HSE06 + spin-orbit coupling predicts that hole-type charge carriers in chalcopyrite BeSnAs$_2$ has a maximum S²σ/τ at 300 K for abs(S) ≥ 100 μV/K of 6.0 ×10¹⁰ W/(m K² s), a maximum S²σ/τ at 600 K for abs(S) ≥ 100 μV/K of 22 ×10¹⁰ W/(m K² s) and a maximum S²σ/τ at 900 K for abs(S) ≥ 100 μV/K of 52 ×10¹⁰ W/(m K² s).
r2SCAN + spin-orbit coupling predicts that electron transport in Sr$_2$Ti$_3$O$_8$ (C2/m, monoclinic) has a (S²σ/τ)_max at T = 300 K of 16 ×10¹⁰ W/(m K² s), a (S²σ/τ)_max at T = 600 K of 29 ×10¹⁰ W/(m K² s) and a (S²σ/τ)_max at T = 900 K of 34 ×10¹⁰ W/(m K² s).
HSE06 + spin-orbit coupling predicts that holes in half-Heusler LiZnAs (F-43m) has a (S²σ/τ)_max at T = 300 K of 7.7 ×10¹⁰ W/(m K² s), a (S²σ/τ)_max at T = 600 K of 29 ×10¹⁰ W/(m K² s) and a (S²σ/τ)_max at T = 900 K of 58 ×10¹⁰ W/(m K² s).
HSE06 + spin-orbit coupling gives electron transport in Sb$_4$O$_5$Br$_2$ (P2$_1$/c, monoclinic) a (S²σ/τ)_max at T = 300 K of 4.8 ×10¹⁰ W/(m K² s), a (S²σ/τ)_max at T = 600 K of 17 ×10¹⁰ W/(m K² s) and a (S²σ/τ)_max at T = 900 K of 28 ×10¹⁰ W/(m K² s).